First-principles data

[MACE-MPA-0+D3(BJ) (machine-learned potential)] LiNO3 (lithium nitrate) in R-3c: unit cell volume (hexagonal axes) = 298.7 Å³, number of atoms in the cell = 30
[PBE+U] Ca2CoV2O8 in Cmce: unit cell volume (52 atoms) = 703.6 Å³, volume per atom = 13.53 Å³
[revTPSS] W5Al in Cmmm: unit cell volume (12 atoms) = 185.5 Å³
[r2SCAN+rVV10] Sc4OsCl4 in C2/c: unit cell volume (Z = 4) = 776.2 Å³, volume per atom = 21.56 Å³
[DFT-PBE] Lu12Ni2In3 in I4/mmm: unit cell volume (Z = 2) = 870.1 Å³, volume per atom = 25.59 Å³
[BLYP] LaSi2NbO8 in I-4m2: unit cell volume (Z = 2) = 300.2 Å³, volume per atom = 12.51 Å³
[DFT-PBEsol] NbC (niobium carbide) in P-6m2: unit cell volume (2 atoms) = 22.68 Å³, volume per atom = 11.34 Å³
[DFT-r2SCAN] Na3Cu3As2 in R-3m: unit cell volume (hexagonal axes, 24 atoms) = 463.7 Å³
[DFT-HSE06] V6SnPb in Pm-3: unit cell volume (Z = 1) = 120.3 Å³
[r2SCAN+rVV10] CdBeTe2 in I-42d: unit cell volume = 444.0 Å³, number of formula units Z = 4
[HSE12s+SOC] Cu2ZnIn2Se4S in Cm: unit cell volume (20 atoms) = 477.6 Å³
[r2SCAN+D3(BJ)] ZrMo2O8 in C2/m: unit cell volume = 322.3 Å³, number of atoms in the cell = 22
[DFT-r2SCAN] Pt2Cu5Al in Pbam: unit cell volume (Z = 2) = 203.4 Å³
[r2SCAN+rVV10] C14H14N4O4 in P-1: unit cell volume (36 atoms) = 324.7 Å³
[PET-OMat-S (machine-learned potential)] PdAl4Si in R-3m: unit cell volume (hexagonal axes) = 320.6 Å³, number of atoms in the cell = 18
[r2SCAN+rVV10] ZrIn15As16 in I-42m: unit cell volume = 1808 Å³, number of formula units Z = 2
[DFT-r2SCAN] NbCr4Sn in F-43m: unit cell volume (Z = 4) = 331.7 Å³
[r2SCAN+rVV10] Ra4CuO5 in Cmcm: unit cell volume (Z = 4) = 833.2 Å³, volume per atom = 20.83 Å³
[DFT-HSE06] BeSc2SiN4 in I-42m: unit cell volume = 181.3 Å³, number of formula units Z = 2, volume per atom = 11.33 Å³
[PET-OMat-S (machine-learned potential)] Fe3Pt2Pd3Ag4 in P2/m (remark: not the ground state): unit cell volume = 186.2 Å³, number of formula units Z = 1
[SevenNet-0 (machine-learned potential)] BeGa2P2S in P-6m2: unit cell volume = 117.3 Å³, number of atoms in the cell = 6
[DFT-r2SCAN] LiRu2Si in Fm-3m: unit cell volume (16 atoms) = 191.4 Å³
[DFT-PBEsol] PdBe2 in R-3m: unit cell volume (hexagonal axes, Z = 18) = 530.8 Å³
[PET-MAD-S 1.6 (machine-learned potential)] bcc tantalum: unit cell volume = 36.26 Å³, number of atoms in the cell = 2